Calculated properties

1. Cd2OSe in No. 129: BEEF-vdW cell volume V (Z = 2) 161.0 Å³, volume per atom 20.13 Å³
2. C2CdN2S2 in P21/c: rVV10 cell volume V (Z = 2) 259.2 Å³, volume per atom 18.52 Å³
3. AgSbTe in No. 12: HSEsol+SOC cell volume V (12 atoms) 336.6 Å³, volume per atom 28.05 Å³
4. HfMo2N3 in No. 164: GGA-PBE cell volume V 64.00 Å³, number of atoms in the cell 6, volume per atom 10.67 Å³
5. Si4C3Ge in Pm: PET-OMat-S (machine-learned potential) cell volume V (16 atoms) 201.0 Å³
6. TiSe5 in No. 63: r2SCAN+rVV10 cell volume V 584.4 Å³, number of formula units Z 4
7. AlGaB4N6 in Pm: CHGNet 0.3.0 (machine-learned potential) cell volume V 90.36 Å³, number of atoms in the cell 12, volume per atom 7.530 Å³
8. NbW4PtAl2 in No. 6: r2SCAN+SOC cell volume V 125.3 Å³, number of atoms in the cell 8